Calculated properties

* Cd4STe3 (Pm): MACE-MPA-0 (machine-learned potential) unit cell volume (8 atoms) 253.9 Å³
* Rb4ZnFe2GeS8 (P2): r2SCAN unit cell volume (16 atoms) 447.2 Å³
* ScMn5 (F-43m): PET-OMat-S (machine-learned potential) (remark: not the ground state) unit cell volume 308.1 Å³, number of atoms in the cell 24
* ScAgCuIn (F-43m): r2SCAN+D3(BJ) unit cell volume 277.1 Å³, number of formula units Z 4
* AlAu3 (Pm-3m): PBEsol unit cell volume (4 atoms) 65.97 Å³
* β-CrPO4: r2SCAN+rVV10 unit cell volume (Z = 4) 243.8 Å³, volume per atom 10.16 Å³
* IrPt6Ag (P4/mmm): HSE06 unit cell volume 121.5 Å³, number of atoms in the cell 8
* HfCoSi (R-3m): HSE06 unit cell volume (hexagonal axes, Z = 6) 287.5 Å³, volume per atom 15.97 Å³
* Sc6Sn2S (P-3m1): r2SCAN unit cell volume (9 atoms) 198.0 Å³
* NaCuMgTe2 (P3m1): r2SCAN+rVV10 unit cell volume (5 atoms) 133.8 Å³, volume per atom 26.75 Å³
* Al4BAs5 (R3m): HSE06 unit cell volume (hexagonal axes, Z = 3) 633.5 Å³, volume per atom 21.12 Å³
* SrCaCo4N4 (I422): HSE06 unit cell volume (20 atoms) 284.2 Å³
* YNiSi3 (Cmmm): vdW-DF2 unit cell volume 350.8 Å³, number of atoms in the cell 20
* Co2Ni4AlGe5 (I4/mmm): r2SCAN+rVV10 unit cell volume (Z = 2) 290.0 Å³
* Sr3LaWN5 (P21): r2SCAN unit cell volume (20 atoms) 407.0 Å³, volume per atom 20.35 Å³
* NaNbO3 (P4mm): PBEsol unit cell volume (5 atoms) 61.74 Å³
* Au3AlGa2Se6 (C2/m): PET-OMat-S (machine-learned potential) unit cell volume 586.7 Å³, number of formula units Z 2
* Sb6Se4S2Te3 (P-1): rev-vdW-DF2 unit cell volume 424.8 Å³, number of atoms in the cell 15, volume per atom 28.32 Å³
* La3N2S (P-3m1): r2SCAN unit cell volume 124.5 Å³, number of atoms in the cell 6
* Na (Im-3m): PBE unit cell volume 73.18 Å³, number of atoms in the cell 2
* Ag2Cu2SeTe (P4mm): WC unit cell volume 109.2 Å³, number of atoms in the cell 6
* Ac2ZnZrO6 (R-3): HSE06 unit cell volume (hexagonal axes) 414.6 Å³, number of formula units Z 3
* MoPt2-type WPt2: r2SCAN+D3(BJ)-ATM unit cell volume (6 atoms) 90.65 Å³
* Cs2SiF6 (Fm-3m): SevenNet-l3i5 (machine-learned potential) unit cell volume 745.9 Å³, number of formula units Z 4
* TiCuZn2 (F-43m): r2SCAN unit cell volume (16 atoms) 218.2 Å³, volume per atom 13.64 Å³
* CuWS2Se2 (P-3m1): r2SCAN+rVV10 unit cell volume 110.8 Å³, number of atoms in the cell 6
* In2AlAs3 (C2): r2SCAN+D3(BJ) unit cell volume 625.4 Å³, number of formula units Z 4, volume per atom 26.06 Å³
* Mn2FeZn (Pmm2): r2SCAN unit cell volume 53.28 Å³, number of formula units Z 1
* Sc5Pb3C (P63/mcm): PBE unit cell volume 393.8 Å³, number of atoms in the cell 18
* V2CrC2 (Cmc21): SevenNet-l3i5 (machine-learned potential) unit cell volume (Z = 4) 190.8 Å³
* hexagonal YAlO3 (P63/mmc): revPBE unit cell volume (Z = 2) 122.3 Å³
* Hf2NbFe4Ge4 (Immm): MACE-MPA-0 (machine-learned potential) unit cell volume (22 atoms) 325.2 Å³